Simulation summary

Conduction electrons in SrGeSe2 (Pmc21) was studied in r2SCAN with spin–orbit coupling (remark: The undoped crystal's own electrons and holes change the coefficient by 10 μV/K or more up to 10¹⁸ per cm³ at 900 K, and the second set's often at heavier doping and lower temperature too. Those values hang on the gap, and on giving electrons and holes the same relaxation time. r2SCAN usually makes a gap too narrow. HSE06 gives these bands a gap of 1.07 eV), where its thermopower at 900 K for a doping level of 1e+18 cm⁻³ equals -474 uV/K, its thermopower at 900 K for a doping level of 1e+19 cm⁻³ equals -328 uV/K and its thermopower at 900 K for a doping level of 1e+20 cm⁻³ equals -154 uV/K.

Free holes in Bi4Pd4Zr3 (I-42m) was studied in r2SCAN with spin–orbit coupling (remark: The undoped crystal's own electrons and holes change the coefficient by 10 μV/K or more up to 10¹⁹ per cm³ at 600 K and up to 10²⁰ at 900 K, and the second set's often at heavier doping and lower temperature too. Those values, of which some even have their sign reversed, hang on the gap, and on giving electrons and holes the same relaxation time. HSE06 gives these bands a gap of 0.54 eV), where its thermopower at 900 K for a doping level of 1e+18 cm⁻³ equals -88 uV/K, its thermopower at 900 K for a doping level of 1e+19 cm⁻³ equals 87 uV/K, its thermopower at 900 K for a doping level of 1e+20 cm⁻³ equals 303 uV/K and its thermopower at 900 K for a doping level of 1e+21 cm⁻³ equals 138 uV/K.

Within r2SCAN with spin–orbit coupling, electrons in MgAl2Te3Se (P1) is found to have a thermopower at 900 K for a doping level of 1e+18 cm⁻³ of -639 uV/K, a thermopower at 900 K for a doping level of 1e+19 cm⁻³ of -443 uV/K, a thermopower at 900 K for a doping level of 1e+20 cm⁻³ of -262 uV/K and a thermopower at 900 K for a doping level of 1e+21 cm⁻³ of -122 uV/K.

Free holes in Ca5Te4Se (Immm) was studied in HSE06 with spin–orbit coupling, where its thermopower at 900 K for a doping level of 1e+18 cm⁻³ equals 584 uV/K, its thermopower at 900 K for a doping level of 1e+19 cm⁻³ equals 387 uV/K, its thermopower at 900 K for a doping level of 1e+20 cm⁻³ equals 204 uV/K and its thermopower at 900 K for a doping level of 1e+21 cm⁻³ equals 63 uV/K.

Within r2SCAN with spin–orbit coupling, conduction electrons in ThRb2F6 (P-62m) is found to have a thermopower at 900 K for a doping level of 1e+18 cm⁻³ of -790 uV/K, a thermopower at 900 K for a doping level of 1e+19 cm⁻³ of -592 uV/K, a thermopower at 900 K for a doping level of 1e+20 cm⁻³ of -394 uV/K and a thermopower at 900 K for a doping level of 1e+21 cm⁻³ of -202 uV/K.

Conduction electrons in BaSiTe3 (P-1) was studied in r2SCAN with spin–orbit coupling (remark: The undoped crystal's own electrons and holes change the coefficient by 10 μV/K or more up to 10¹⁸ per cm³ at 900 K, and the second set's often at heavier doping and lower temperature too. Those values hang on the gap, and on giving electrons and holes the same relaxation time. r2SCAN usually makes a gap too narrow. HSE06 gives these bands a gap of 1.43 eV), where its thermopower at 900 K for a doping level of 1e+18 cm⁻³ equals -616 uV/K, its thermopower at 900 K for a doping level of 1e+19 cm⁻³ equals -514 uV/K, its thermopower at 900 K for a doping level of 1e+20 cm⁻³ equals -317 uV/K and its thermopower at 900 K for a doping level of 1e+21 cm⁻³ equals -120 uV/K.

Conduction electrons in MoW3Te2Se6 (P-6m2) was studied in HSE06 with spin–orbit coupling, where its thermopower at 900 K for a doping level of 1e+18 cm⁻³ equals -630 uV/K, its thermopower at 900 K for a doping level of 1e+19 cm⁻³ equals -516 uV/K, its thermopower at 900 K for a doping level of 1e+20 cm⁻³ equals -320 uV/K and its thermopower at 900 K for a doping level of 1e+21 cm⁻³ equals -133 uV/K.

Within r2SCAN with spin–orbit coupling, electrons in KYGeS4 (P21) is found to have a thermopower at 900 K for a doping level of 1e+18 cm⁻³ of -725 uV/K, a thermopower at 900 K for a doping level of 1e+19 cm⁻³ of -527 uV/K, a thermopower at 900 K for a doping level of 1e+20 cm⁻³ of -329 uV/K and a thermopower at 900 K for a doping level of 1e+21 cm⁻³ of -130 uV/K.

Within HSE06 with spin–orbit coupling, free holes in potassium pentafluoroantimonate(III) (K2SbF5) (Cmcm) (remark: The holes are so heavy that they may hop rather than move in bands, which the calculation assumes) is found to have a thermopower at 900 K for a doping level of 1e+18 cm⁻³ of 816 uV/K, a thermopower at 900 K for a doping level of 1e+19 cm⁻³ of 618 uV/K, a thermopower at 900 K for a doping level of 1e+20 cm⁻³ of 419 uV/K and a thermopower at 900 K for a doping level of 1e+21 cm⁻³ of 218 uV/K.

Within r2SCAN with spin–orbit coupling, free holes in zinc sulphide (ZnS) (P3m1) is found to have a thermopower at 900 K for a doping level of 1e+18 cm⁻³ of 724 uV/K, a thermopower at 900 K for a doping level of 1e+19 cm⁻³ of 526 uV/K and a thermopower at 900 K for a doping level of 1e+20 cm⁻³ of 330 uV/K.

Within r2SCAN with spin–orbit coupling, free holes in Al4ThC4 (I4/m) (remark: The undoped crystal's own electrons and holes change the coefficient by 10 μV/K or more up to 10¹⁹ per cm³ at 300 K, up to 10²⁰ at 600 K and up to 10²⁰ at 900 K, and the second set's often at heavier doping and lower temperature too. Those values, of which some even have their sign reversed, hang on the gap, and on giving electrons and holes the same relaxation time. r2SCAN usually makes a gap too narrow. HSE06 gives these bands a gap of 0.35 eV) is found to have a thermopower at 900 K for a doping level of 1e+18 cm⁻³ of -56 uV/K, a thermopower at 900 K for a doping level of 1e+19 cm⁻³ of -46 uV/K, a thermopower at 900 K for a doping level of 1e+20 cm⁻³ of 58 uV/K and a thermopower at 900 K for a doping level of 1e+21 cm⁻³ of 159 uV/K.

Conduction electrons in ZrCoCuS4 (Imma) was studied in r2SCAN with spin–orbit coupling (remark: The undoped crystal's own electrons and holes change the coefficient by 10 μV/K or more up to 10¹⁸ per cm³ at 300 K, up to 10²⁰ at 600 K and up to 10²⁰ at 900 K, and the second set's often at heavier doping and lower temperature too. Those values hang on the gap, and on giving electrons and holes the same relaxation time. r2SCAN usually makes a gap too narrow), where its thermopower at 900 K for a doping level of 1e+18 cm⁻³ equals -38 uV/K, its thermopower at 900 K for a doping level of 1e+19 cm⁻³ equals -57 uV/K, its thermopower at 900 K for a doping level of 1e+20 cm⁻³ equals -191 uV/K and its thermopower at 900 K for a doping level of 1e+21 cm⁻³ equals -169 uV/K.